{"compound": "PtF5", "space_group": "P21/c, no. 14", "method": "r²SCAN+rVV10", "total magnetic moment [μB per formula unit]": 1.00}
{"compound": "Y2O2S", "space_group": "P63/mmc, no. 194", "method": "r²SCAN", "total magnetic moment [μB per formula unit]": 0.00}
{"compound": "MnFeGa", "space_group": "I4mm, no. 107", "method": "GGA-PBEsol", "total magnetic moment [μB per formula unit]": 3.92}
{"compound": "antiperovskite Mn3PdN", "method": "GGA-PBE", "remark": "not the ground state", "total magnetic moment [μB per formula unit]": 8.94}